{"compound": "tetragonal UMn₂Ge₂", "space_group": "I4/mmm", "method": "DFT (r2SCAN)", "unit-cell volume (10 atoms) [Å³]": 182.5}
{"compound": "rhombohedral Hf₃Sn₂O₁₀", "space_group": "R3̄m", "method": "DFT (PBEsol)", "volume of the unit cell (hexagonal axes) [Å³]": 483.5, "number of formula units Z": 3, "volume per atom [Å³]": 10.74}
{"compound": "LaGa2", "space_group": "P6/mmm", "method": "DFT (r2SCAN)", "volume of the conventional unit cell (Z = 1) [Å³]": 71.77}
{"compound": "tetragonal Li₂CdSnTe₄", "space_group": "I4̄2m", "method": "hybrid DFT (HSE06)", "cell volume [Å³]": 525.7, "number of atoms in the cell": 16}
{"compound": "trigonal Mg₃Ag₂Zn₂P₄", "space_group": "P3̄m1", "method": "DFT (r2SCAN)", "unit cell volume (Z = 1) [Å³]": 198.1, "volume per atom [Å³]": 18.01}
{"compound": "ScGaO3", "space_group": "R3c", "method": "SevenNet-0 (machine-learned potential)", "unit-cell volume (hexagonal axes) [Å³]": 329.4, "number of atoms in the cell": 30, "volume per atom [Å³]": 10.98}
{"compound": "monazite-type praseodymium orthovanadate", "method": "DFT (r2SCAN)", "conventional cell volume [Å³]": 326.9, "number of formula units Z": 4, "volume per atom [Å³]": 13.62}
{"compound": "monoclinic Li₄Zn₃O₅", "space_group": "C2", "method": "hybrid DFT (HSE06)", "unit cell volume [Å³]": 242.2, "number of formula units Z": 2, "volume per atom [Å³]": 10.09}
{"compound": "tetragonal ordered Zr₀.₅Hf₀.₅N", "space_group": "P4/mmm", "method": "DFT (PBEsol)", "volume of the conventional unit cell [Å³]": 46.38, "number of atoms in the cell": 4}
{"compound": "trigonal TaV₂Se₂S₄", "space_group": "P3m1", "method": "r²SCAN+rVV10", "cell volume (Z = 1) [Å³]": 178.5}
{"compound": "TiTaNiAl9", "space_group": "Fmm2", "method": "DFT (PBE)", "unit cell volume (48 atoms) [Å³]": 748.3}
{"compound": "monoclinic C₄H₂N₄S₄", "space_group": "C2/c", "method": "r²SCAN+D3(BJ)", "cell volume (56 atoms) [Å³]": 799.4}
{"compound": "tetragonal Mn₃FePt₄", "space_group": "P4/mmm", "method": "hybrid DFT (HSE06)", "remark": "not the ground state; doubtful: the cell isn't fully relaxed", "unit cell volume (8 atoms) [Å³]": 120.5}
{"compound": "BaIrAs2", "space_group": "R-3m", "method": "SevenNet-0 (machine-learned potential)", "remark": "doubtful: it relaxed to a cell whose proportions differ from the given one's by over 8%", "cell volume (hexagonal axes, 12 atoms) [Å³]": 280.8, "volume per atom [Å³]": 23.40}
{"compound": "monoclinic Pr(SO₄)Cl", "space_group": "P2₁/c", "method": "DFT (r2SCAN)", "cell volume [Å³]": 426.4, "number of atoms in the cell": 28}
{"compound": "monoclinic Al(SH)S", "space_group": "Pm", "method": "r²SCAN+rVV10", "unit-cell volume (Z = 2) [Å³]": 154.8, "volume per atom [Å³]": 19.35}